First-principles data

Compound; Symmetry; Theory; Result
In₂AuSrGe; I4mm, #107; r²SCAN; "energy above hull 0.0 meV/atom; cohesive energy 3.33 eV/atom; states at Fermi level 0.21 per eV per atom; unenhanced Sommerfeld coefficient 2.50 mJ/(mol K²); density 7.90 g/cm³; formation energy with spin-orbit coupling -0.567 eV/atom"
BiAuLi₂; F4̄3m, #216; r²SCAN; "energy above hull 30 meV/atom; cohesive energy 2.68 eV/atom; states at Fermi level 0.10 per eV per atom; unenhanced Sommerfeld coefficient 0.92 mJ/(mol K²); density 9.10 g/cm³; formation energy with spin-orbit coupling -0.453 eV/atom"
In₄IrNiSc₂; Amm2, #38; r²SCAN; "energy above hull 50 meV/atom; cohesive energy 4.18 eV/atom; states at Fermi level 0.53 per eV per atom; unenhanced Sommerfeld coefficient 9.92 mJ/(mol K²); density 8.43 g/cm³; formation energy with spin-orbit coupling -0.500 eV/atom"
Cu₃NiLa₂Si₄; P4̄m2, #115; r²SCAN; "energy above hull 6 meV/atom; cohesive energy 4.94 eV/atom; states at Fermi level 0.37 per eV per atom; unenhanced Sommerfeld coefficient 8.7 mJ/(mol K²); density 6.31 g/cm³"